Simulation summary

1. Ca2SrI6 [#162]: r2SCAN+rVV10's gap, shifted by Allen-Heine-Cardona theory (PBEsol) and a learned potential's expansion (of a structure that only it relaxed) computed band gap at 300 K 3.79 eV
2. γ-CuI: HSE06's gap, shifted by Allen-Heine-Cardona theory (PBEsol) and a learned potential's expansion (of a structure that only it relaxed) computed band gap at 300 K 2.69 eV [measured: band gap = 3.1 eV (zincblende)]
3. cubic perovskite RbMgF3 [Pm-3m]: HSE06's gap, shifted by Allen-Heine-Cardona theory (PBEsol) and a learned potential's expansion (of a structure that only it relaxed) computed band gap at 300 K 8.58 eV